Compound & Space group & Functional & Result \\
\hline
TiV$_{2}$O$_{4}$ & Fd$\bar{3}$m, cubic & r²SCAN+U & m$_{e}$* (DOS) 8.9 m_0; N$_{c}$ at 300 K 6.7e+20 cm^-3; energy separation to the next conduction band of the same spin 0.00 eV; effective hole mass 11 m_0; m$_{dh}$* 9.7 m_0; effective density of states at the valence band edge at 300 K 7.5e+20 cm^-3 \\
K2LiVBr6 & C2/m & r²SCAN+U+rVV10 & m$_{e}$* (DOS) 5.7 m_0; N$_{c}$ at 300 K 3.4e+20 cm^-3; energy separation to the next conduction band of the same spin 1.18 eV; effective hole mass 6.7 m_0; m$_{dh}$* 8.9 m_0; effective density of states at the valence band edge at 300 K 6.7e+20 cm^-3 \\
SrAgScSe3 & C2/m & DFT-r2SCAN & m$_{e}$* (DOS) 0.63 m_0; N$_{c}$ at 300 K 1.2e+19 cm^-3; energy separation between the two lowest conduction bands 0.43 eV; effective hole mass 0.50 m_0; m$_{dh}$* 0.79 m_0; effective density of states at the valence band edge at 300 K 1.7e+19 cm^-3 \\
Ba$_{6}$Mg$_{7}$F$_{26}$ & Immm, orthorhombic & DFT-r2SCAN & m$_{e}$* (DOS) 0.52 m_0; N$_{c}$ at 300 K 9.4e+18 cm^-3; energy separation between the two lowest conduction bands 0.58 eV; effective hole mass 11 m_0; m$_{dh}$* 11 m_0; effective density of states at the valence band edge at 300 K 9.7e+20 cm^-3 \\
Gd$_{7}$RuI$_{12}$ & R$\bar{3}$, rhombohedral & r²SCAN+rVV10 & m$_{e}$* (DOS) 13 m_0; N$_{c}$ at 300 K 1.1e+21 cm^-3; energy separation to the next conduction band of the same spin 0.00 eV; effective hole mass 10 m_0; m$_{dh}$* 5.5 m_0; effective density of states at the valence band edge at 300 K 3.2e+20 cm^-3 \\
Cs$_{2}$Np$_{2}$SnSe$_{6}$ & C2/m, monoclinic & r²SCAN+rVV10 & m$_{e}$* (DOS) 22 m_0; N$_{c}$ at 300 K 2.6e+21 cm^-3; energy separation to the next conduction band of the same spin 0.00 eV; effective hole mass 4.7 m_0; m$_{dh}$* 6.4 m_0; effective density of states at the valence band edge at 300 K 4e+20 cm^-3 \\
BaIn$_{2}$Te$_{4}$ & P4/nbm, tetragonal & r²SCAN+rVV10 & m$_{e}$* (DOS) 0.44 m_0; N$_{c}$ at 300 K 7.3e+18 cm^-3; energy separation between the two lowest conduction bands 0.55 eV; effective hole mass 0.81 m_0; m$_{dh}$* 1.7 m_0; effective density of states at the valence band edge at 300 K 5.5e+19 cm^-3 \\
HoPS$_{4}$ & I4$_{1}$/acd, tetragonal & DFT-r2SCAN & m$_{e}$* (DOS) 3.7 m_0; N$_{c}$ at 300 K 1.8e+20 cm^-3; energy separation between the two lowest conduction bands 0.00 eV; effective hole mass 1.5 m_0; m$_{dh}$* 2.3 m_0; effective density of states at the valence band edge at 300 K 8.8e+19 cm^-3 \\
Na2Sr3PaSe6 & C2/m & r²SCAN+rVV10 & m$_{e}$* (DOS) 4.2 m_0; N$_{c}$ at 300 K 2.2e+20 cm^-3; energy separation to the next conduction band of the same spin 0.01 eV; separation between the spin-up and spin-down conduction band minima 0.15 eV; m$_{dh}$* 17 m_0; effective density of states at the valence band edge at 300 K 1.8e+21 cm^-3 \\
HeZn$_{6}$O$_{6}$ & Pm$\bar{3}$, cubic & DFT-r2SCAN & m$_{e}$* (DOS) 0.31 m_0; N$_{c}$ at 300 K 4.3e+18 cm^-3; energy separation between the two lowest conduction bands 4.74 eV; effective hole mass 1.6 m_0; m$_{dh}$* 4.4 m_0; effective density of states at the valence band edge at 300 K 2.3e+20 cm^-3 \\
KPa(AsO$_{4}$)$_{2}$ & P$\bar{3}$m1, trigonal & DFT-r2SCAN & m$_{e}$* (DOS) 21 m_0; N$_{c}$ at 300 K 2.4e+21 cm^-3; energy separation between the two lowest conduction bands 0.31 eV; effective hole mass 5.6 m_0; m$_{dh}$* 15 m_0; effective density of states at the valence band edge at 300 K 1.4e+21 cm^-3 \\
C$_{20}$H$_{6}$F$_{8}$N$_{6}$O$_{6}$ & P$\bar{1}$, triclinic & r²SCAN+rVV10 & m$_{e}$* (DOS) 6.9 m_0; N$_{c}$ at 300 K 4.5e+20 cm^-3; energy separation between the two lowest conduction bands 0.01 eV; m$_{dh}$* 17 m_0; effective density of states at the valence band edge at 300 K 1.7e+21 cm^-3; VB1–VB2 splitting 0.03 eV \\
Sr2ZnBi2 & Cmc21 & r²SCAN+rVV10 & m$_{e}$* (DOS) 0.068 m_0; N$_{c}$ at 300 K 4.4e+17 cm^-3; energy separation between the two lowest conduction bands 0.64 eV; effective hole mass 0.44 m_0; m$_{dh}$* 0.62 m_0; effective density of states at the valence band edge at 300 K 1.2e+19 cm^-3 \\
Na$_{2}$FeSnS$_{4}$ & I$\bar{4}$, tetragonal & r²SCAN+rVV10 & m$_{e}$* (DOS) 5.1 m_0; N$_{c}$ at 300 K 2.9e+20 cm^-3; energy separation to the next conduction band of the same spin 0.12 eV; separation between the spin-up and spin-down conduction band minima 0.30 eV; effective hole mass 2.2 m_0; m$_{dh}$* 4.0 m_0 \\
C$_{4}$H$_{10}$Al$_{3}$FNO$_{13}$P$_{3}$ & P$\bar{1}$, triclinic & r²SCAN+rVV10 & m$_{e}$* (DOS) 0.78 m_0; N$_{c}$ at 300 K 1.7e+19 cm^-3; energy separation between the two lowest conduction bands 1.09 eV; m$_{dh}$* 17 m_0; effective density of states at the valence band edge at 300 K 1.8e+21 cm^-3; VB1–VB2 splitting 0.19 eV \\
Ag2Sc2USe6 & C2/m & r²SCAN+rVV10 & m$_{e}$* (DOS) 4.9 m_0; N$_{c}$ at 300 K 2.7e+20 cm^-3; energy separation to the next conduction band of the same spin 0.16 eV; effective hole mass 5.4 m_0; m$_{dh}$* 4.1 m_0; effective density of states at the valence band edge at 300 K 2.1e+20 cm^-3 \\
Rb$_{2}$NpI$_{2}$Br$_{4}$ & C2/m, monoclinic & r²SCAN+rVV10 & m$_{e}$* (DOS) 16 m_0; N$_{c}$ at 300 K 1.6e+21 cm^-3; energy separation to the next conduction band of the same spin 0.00 eV; effective hole mass 2.5 m_0; m$_{dh}$* 3.5 m_0; effective density of states at the valence band edge at 300 K 1.7e+20 cm^-3 \\
In$_{3}$Ga$_{5}$O$_{12}$ & Ia$\bar{3}$d, cubic & DFT-r2SCAN & m$_{e}$* (DOS) 0.22 m_0; N$_{c}$ at 300 K 2.7e+18 cm^-3; energy separation between the two lowest conduction bands 2.51 eV; effective hole mass 8.0 m_0; m$_{dh}$* 23 m_0; effective density of states at the valence band edge at 300 K 2.8e+21 cm^-3 \\
Na4Cr3VSe8 & R-3m & DFT-r2SCAN & m$_{e}$* (DOS) 1.2 m_0; N$_{c}$ at 300 K 3.1e+19 cm^-3; energy separation to the next conduction band of the same spin 1.17 eV; separation between the spin-up and spin-down conduction band minima 1.10 eV; effective hole mass 3.3 m_0; m$_{dh}$* 3.1 m_0 \\
C$_{3}$H$_{7}$MgNO$_{7}$ & P2$_{1}$2$_{1}$2$_{1}$, orthorhombic & r²SCAN+rVV10 & m$_{e}$* (DOS) 6.9 m_0; N$_{c}$ at 300 K 4.6e+20 cm^-3; energy separation between the two lowest conduction bands 0.00 eV; effective hole mass 5.7 m_0; m$_{dh}$* 10 m_0; effective density of states at the valence band edge at 300 K 8.2e+20 cm^-3 \\
Li$_{2}$TlPuO$_{6}$ & R3, rhombohedral & DFT-r2SCAN & m$_{e}$* (DOS) 1.2 m_0; N$_{c}$ at 300 K 3.1e+19 cm^-3; energy separation to the next conduction band of the same spin 0.53 eV; effective hole mass 2.3 m_0; m$_{dh}$* 6.2 m_0; effective density of states at the valence band edge at 300 K 3.9e+20 cm^-3 \\
SrMgO$_{2}$ & Pnma, orthorhombic & DFT-r2SCAN & m$_{e}$* (DOS) 0.39 m_0; N$_{c}$ at 300 K 6e+18 cm^-3; energy separation between the two lowest conduction bands 0.41 eV; effective hole mass 2.5 m_0; m$_{dh}$* 7.3 m_0; effective density of states at the valence band edge at 300 K 4.9e+20 cm^-3 \\
Li$_{2}$NiW$_{2}$O$_{8}$ & P$\bar{1}$, triclinic & r²SCAN+U & m$_{e}$* (DOS) 8.5 m_0; N$_{c}$ at 300 K 6.2e+20 cm^-3; energy separation to the next conduction band of the same spin 0.02 eV; effective hole mass 2.6 m_0; m$_{dh}$* 5.1 m_0; effective density of states at the valence band edge at 300 K 2.9e+20 cm^-3 \\
La$_{2}$GeI$_{2}$ & P$\bar{3}$m1, trigonal & r²SCAN+rVV10 & m$_{e}$* (DOS) 1.2 m_0; N$_{c}$ at 300 K 3.4e+19 cm^-3; energy separation between the two lowest conduction bands 1.63 eV; effective hole mass 1.3 m_0; m$_{dh}$* 6.7 m_0; effective density of states at the valence band edge at 300 K 4.4e+20 cm^-3 \\